Simulation summary

Compound; Space group; Method; PBEsol-calculated K_Reuss at room temperature [GPa]
L10 MnPd; P4/mmm; PBEsol, Reuss's bound at 300 K; 155.6